Simulation summary

Within DFT-r2SCAN, NiRhIr2 (I-4m2) is found to have a N_3d(EF) of Ni in states/(eV·Ni atom) of 1.28, a N_4d(EF) of Rh in states/(eV·Rh atom) of 1.00 and a N_5d(EF) of Ir in states/(eV·Ir atom) of 0.93.
VAg3Se3S (R3m) was studied in r2SCAN+rVV10, where its minimum vanadium–sulfur bond distance d_min equals 2.21 angstrom, its minimum vanadium–selenium bond distance d_min equals 2.40 angstrom and its minimum silver–sulfur bond distance d_min equals 2.46 angstrom.